DFT results

Calculations on MnNa6O4 in #186 with r²SCAN+U yield a net magnetization of 0.39 T.

Calculations on Cu3Rh2 in #166 (+0.5% biaxial strain parallel to (0001)) with DFT-r2SCAN yield an out-of-plane strain ε⊥ for the (0001) orientation of -0.381 %.

With DFT-r2SCAN, we obtain for TmNiC2 in Amm2 an average Bader volume of Tm of 13.3 Å^3, an average Bader volume of Ni of 12.0 Å^3 and an average Bader volume of C of 10.5 Å^3.

Calculations on AuCuF4 in #2 with DFT-r2SCAN yield a minimum copper–fluorine bond distance d_min of 1.87 Å and a minimum gold–fluorine bond distance d_min of 2.07 Å.

With DFT-r2SCAN, we obtain for HfGa2-type Al2Ti an ε2 at 3 eV excluding the intraband (Drude) term of 14 and an ε2 at 5 eV excluding the intraband (Drude) term of 15.

Calculations on MnLiK2P2 in #72 with DFT-HSE06 yield a computed single-spin-channel band gap of 2.38 eV.

Calculations on BaNi4As2 in Cmmm with DFT-r2SCAN yield a main component Vzz of the EFG tensor at Ba of -10.6 ×10²¹ V/m², a Ba-site field-gradient asymmetry parameter of 0.04, a size of the Ba NMR quadrupolar coupling CQ of 60.7 MHz, a position of the highest-frequency peak in the barium NQR spectrum of 30.4 MHz, a main component Vzz of the EFG tensor at As of -0.15 ×10²¹ V/m² and an As-site field-gradient asymmetry parameter of 0.80.

Calculations on Au2IrCoLa5 in #36 with DFT-r2SCAN yield a main component Vzz of the EFG tensor at Co of 7.18 ×10²¹ V/m², a Co-site field-gradient asymmetry parameter of 0.26, a size of the Co NMR quadrupolar coupling CQ of 73.0 MHz and a position of the highest-frequency peak in the cobalt NQR spectrum of 15.5 MHz.

Calculations on AlOCl in #29 with r²SCAN+rVV10 shifted to the HSE06 gap yield a n (E ∥ a, λ = 589 nm) of 1.61, a n (E ∥ b, λ = 589 nm) of 1.69 and a refractive index along the c axis at 589 nm of 1.62.

With HSEsol, we obtain for inverse spinel CuFe2O4 in Imma a computed band gap Eg of 2.5 eV.

Calculations on SnPt2S6 in #12 with r²SCAN+rVV10 and r²SCAN yield a frequency of the strongest IR mode of 282 cm-1, a band strength A of the most intense IR absorption of 535 km/mol, a combined IR intensity of all vibrational modes of 1621 km/mol and a largest ωLO among the polar modes of 356 cm-1.

Calculations on hexagonal MoS2 (0001) on cubic SrN2O6 (111) with r²SCAN+rVV10 with HSE06 band edges yield a valence band discontinuity ΔEv (positive if higher in MoS2) of 4.20 eV and a conduction band discontinuity ΔEc (positive if higher in MoS2) of -0.13 eV.

Calculations on TbCsS2 in #166 with r²SCAN+rVV10 and r²SCAN yield a Fröhlich coupling constant α for electrons of 1.87, an e⁻ polaron binding energy of 63 meV, an electron-polaron mass m_pol of 0.70 mₑ, a hole polaron coupling constant (Froehlich alpha) of 2.42, a h⁺ polaron binding energy of 82 meV and a polaronic hole mass of 1.4 mₑ.

With r²SCAN+rVV10, we obtain for amorphous As0.49Te0.4Se0.11 (remark: a learned potential made the glass; this method failed its lab check; its conductivities tend to be low) a κAF(300 K) of 0.136 W/m-K and a thermal diffusivity a (T = 300 K) of 0.105 mm²/s.

With r²SCAN+U, we obtain for BaCrAs2O8 in #12 (T = 600 K) a median group velocity of heat-carrying phonons along the direction of lowest thermal conductivity of 1.8 km s⁻¹ and a median phonon lifetime (heat-carrying modes, minimum-κ direction) of 2.2 ps.

With DFT-r2SCAN, we obtain for ZrWB2 in Amm2 a ⟨ε2^inter⟩ (800–2500 nm) of 40.

Calculations on amorphous Al45Y30Si25 oxide with r²SCAN+rVV10 (remark: a learned potential made the glass; this method failed its lab check; its conductivities tend to be low) yield an AF thermal conductivity at 100 K of 0.432 W/m-K, an AF thermal conductivity at 150 K of 0.615 W/m-K, an AF thermal conductivity at 200 K of 0.745 W/m-K, an AF thermal conductivity at 250 K of 0.838 W/m-K, an AF thermal conductivity at 400 K of 0.993 W/m-K and an AF thermal conductivity at 500 K of 1.04 W/m-K.

Calculations on free holes in Ti2MgO5 in #36 with r²SCAN + spin-orbit coupling yield a 300 K Seebeck coefficient when doped to 1e+18 carriers per cubic centimeter of 700 uV/K, a 300 K Seebeck coefficient when doped to 1e+19 carriers per cubic centimeter of 502 uV/K, a 300 K Seebeck coefficient when doped to 1e+20 carriers per cubic centimeter of 306 uV/K and a 300 K Seebeck coefficient when doped to 1e+21 carriers per cubic centimeter of 130 uV/K.

Calculations on Hg3S2I2 in #74 with r²SCAN+rVV10 yield a volume of 31 Å³ per atom.

With rSCAN, we obtain for NaRbTeBr4Cl2 in #5 (remark: doubtful: it includes the strain energy of another functional's geometry) a formation energy from the elements of -1.2 eV/atom.

With HISS, we obtain for NaLiSrSiO4 in I-4 an electron band mass of 0.47 mₑ.

Calculations on KCNTe in #57 with DFT-PBEsol (remark: doubtful) yield a lowest zone-center optical phonon frequency (negative if imaginary) of 33.85 cm-1.

With DFT-r2SCAN, we obtain for DyK3Sb2O6 in #164 (remark: 4f moments left out) a net magnetization of 0.0 μB per atom.

Calculations on Pb2K6O5 in #2 with r²SCAN shifted to the HSE06 gap yield a refractive index n (λ → ∞) of 1.89, an optical dielectric constant of 3.57, a real part of the complex refractive index at 589 nm of 1.99, a static electronic birefringence of 0.055, a Δn(589 nm) of 0.069 and an Abbe number Vd of 10.

With r²SCAN+rVV10, we obtain for Ir (001) on top of ReB2 (11−20) (rhenium diboride type) a separation work of 5.89 J/m2, an adhesion energy Wad (capped at twice the metal's surface energy) of 5.89 J/m2, a wetting angle θ of 49 deg and an interfacial spacing d of 1.93 Å.

With r²SCAN with HSE06 band edges, we obtain for Co on Si's site in 4H-SiC in P63mc (site 2b at 1/3 2/3 0.25) an emission FWHM at 300 K for hole capture in charge state -1 of 0.37 eV.

Calculations on Mn2ErO5 in #55 with r²SCAN+U yield a net magnetic moment excluding 4f moments of 0.00 μB per formula unit.

Calculations on Cr3NiB2 in Fmm2 with DFT-r2SCAN yield a formation energy from the elements of -0.2 eV/atom.

With DFT-r2SCAN, we obtain for ScZr5P6 in C2/m a stiffness coefficient c11 of 237 GPa, a stiffness coefficient c12 of 69.8 GPa, a stiffness coefficient c13 of 98.3 GPa, a stiffness coefficient c22 of 238 GPa, a stiffness coefficient c23 of 98.1 GPa and a stiffness coefficient c33 of 209 GPa.

With r²SCAN+U, we obtain for CoBF5 in #15 a vibrational free energy at 50 K of 75 meV per atom, a vibrational free energy at 100 K of 73 meV per atom, a vibrational free energy at 200 K of 61 meV per atom, a vibrational free energy at 298 K of 41 meV per atom, a vibrational free energy at 600 K of -52 meV per atom and a vibrational free energy at 1000 K of -229 meV per atom.

With r²SCAN+U, we obtain for columbite-type Nb2NiO6 a maximum phonon wavenumber of 882 cm-1, a phonon band centre of 380 cm-1, a ΘD from the first moment of the phonon DOS of 729 K, a largest frequency gap in the phonon band structure of 0 cm-1, a zero-point vibrational energy of 70.6 meV per atom and a specific isochoric heat capacity cv at T = 298 K of 0.493 J g⁻¹ K⁻¹.

Calculations on TaFe2B4 in Immm with DFT-r2SCAN yield a bulk elastic modulus of 252 GPa.